DFT results

formula; symmetry; case; method; result
DyCo0.25Ru0.75Si; Pnma; random alloy; DFT-r2SCAN; "average Co–Si bond length 2.45 Å; average Ru–Si bond length 2.49 Å"
Ti0.975Ce0.025O2; Pbca; random solid solution; DFT-r2SCAN; "average Ti–O bond length 1.96 Å; average Ce–O bond length 2.20 Å"
Sr0.667Ca0.333Ta2O6; Pnma; random solid solution; DFT-r2SCAN; "average Sr–O bond length 2.58 Å; average Ca–O bond length 2.52 Å"
Lu1.5Gd0.5O3; Ia-3; random alloy; DFT-r2SCAN; "average Lu–O bond length 2.24 Å; average Gd–O bond length 2.31 Å"
Zr0.95Ce0.05O2; P21/c; random alloy; DFT-r2SCAN; "average Zr–O bond length 2.17 Å; average Ce–O bond length 2.27 Å"
Zn2MoO4(Se0.5Te0.5O3); P21; random solid solution; DFT-r2SCAN; "average Se–O bond length 1.72 Å; average Te–O bond length 1.89 Å"
Mg0.875Zn0.125SiN2; Pna21; random solid solution; DFT-r2SCAN; "average Mg–N bond length 2.09 Å; average Zn–N bond length 2.06 Å"
TaNb (Nb fraction 0.75); Im-3m; random solid solution; DFT-r2SCAN; "mean separation between nearest-neighbor tantalum atoms 2.88 Å; average Ta–Nb bond length 2.87 Å; mean separation between nearest-neighbor niobium atoms 2.86 Å"